Task: estimate the DFT-PBE result for Hf2Zr2SiN3 (C2/m) (remark: doubtful: the cells may differ in a second way, such as a distortion that only some of them made, so their differences needn't come from the stated change).
Answer: conventional cell volume (Z = 2) 218.8 Å³ and volume per atom 13.67 Å³

Task: estimate the DFT-r2SCAN result for tetragonal Mn3Ta3N (I41md).
Answer: conventional cell volume 767.2 Å³, number of atoms in the cell 56 and volume per atom 13.70 Å³